Calculated properties

formula & symmetry & theory & unit cell volume (hexagonal axes, Z = 3) [Å³] & volume per atom [Å³] \\
\hline
PbSi6C7 & R3m & MACE-MPA-0 (machine-learned potential) & 487.7 & 11.61 \\